Calculated properties

[r2SCAN0] F6K2LiSc (space group P4/mmm): magnetic moment = 0.00 μB per formula unit
[r2SCAN meta-GGA] Mn4Ni15Zn (space group P4/mmm): magnetic moment = 23.38 μB per formula unit
[PBE+U] CsMnO2Tl (space group C2/m): magnetic moment = 0.00 μB per formula unit
[r2SCAN meta-GGA] NiO2Pt (space group R-3m): magnetic moment = 1.03 μB per formula unit
[GGA-PBE] FePd2Pt (space group F-43m) (remark: another spin order may be lower): magnetic moment = 3.96 μB per formula unit
[GGA-PBEsol] CoFe3NiPt (space group Pm) (remark: another spin order may be lower): magnetic moment = 10.53 μB per formula unit
[HSE06+D3] C15 TaV2 (space group Fd-3m): magnetic moment = 0.47 μB per formula unit
[rVV10] In9Mo2Nb (space group Fmmm) (remark: another spin order may be lower): magnetic moment = 1.67 μB per formula unit
[SCAN] Co4GaY (space group F-43m): magnetic moment = 6.29 μB per formula unit
[r2SCAN+rVV10] Cs2PuSe3 (space group C2/c): magnetic moment = 4.00 μB per formula unit
[r2SCAN meta-GGA] CoGd2Ge2 (space group C2/m): magnetic moment = 0.00 μB per formula unit
[r2SCAN meta-GGA] Pd3Te (space group Cmcm): magnetic moment = 0.00 μB per formula unit
[DFT-LDA] FePtSb (space group P-62m) (remark: another spin order may be lower): magnetic moment = 2.51 μB per formula unit
[LAK] Al3GaGe4Mn4 (space group I4mm) (remark: another spin order may be lower): magnetic moment = 11.36 μB per formula unit
[r2SCAN meta-GGA] Co2InNNi (space group P4/mmm): magnetic moment = 2.19 μB per formula unit
[r2SCAN meta-GGA] FO5SbW (space group Imma): magnetic moment = 0.00 μB per formula unit